formula, space group, theory, reflectance at 450 nm [%], reflectance at 550 nm [%], reflectance at 633 nm [%], reflectance at 650 nm [%]
CaPdPt2, R-3m, r2SCAN, 56, 65, 65, 65
Sc5RhCu4, P4/mmm, r2SCAN, 30, 37, 49, 51
Sc3Pt, Pnma, r2SCAN, 44, 53, 55, 55
Sc4AuC2P, P-6m2, r2SCAN, 54, 54, 51, 50
Sr2Ni3PtSn4, P-4m2, r2SCAN, 43, 51, 58, 59
CaY2Ir2, P4/mbm, r2SCAN, 50, 48, 55, 56
Ga14AlSn, P4/mmm, r2SCAN, 93, 93, 93, 93
Pd3InSb2, Cmcm, r2SCAN, 56, 64, 65, 65
Y2RuIr3Ge4, P-4m2, r2SCAN, 46, 48, 51, 52
SrAg4As2, P42/mnm, r2SCAN, 46, 52, 46, 45
Sc4Ni3Rh, Pmmm, r2SCAN, 35, 33, 45, 48
Co3Ge2, P-6m2, r2SCAN, 48, 51, 52, 53
BaIr2In8, C2/m, r2SCAN, 53, 56, 57, 57
SrMg4Si2, P4_2/mnm, r2SCAN, 56, 57, 56, 56
MnCoGe, P4/nmm, r2SCAN, 51, 53, 58, 58
AgAu3Si, Amm2, r2SCAN, 62, 66, 68, 69
HfMnGe, I4/mmm, r2SCAN, 43, 43, 45, 46
ZrCrP, P4/nmm, r2SCAN, 50, 53, 51, 51
Y3Au4Ge2, C2/m, r2SCAN, 44, 55, 58, 58
YTiP, P4/nmm, r2SCAN, 39, 42, 44, 44
Y2CTe, R3m, r2SCAN, 33, 30, 38, 37
InSn, Cmmm, r2SCAN, 86, 86, 82, 82
Sc2MnAl, P4/mmm, r2SCAN, 46, 48, 47, 47
TiV2C3, C2/m, r2SCAN, 53, 49, 46, 45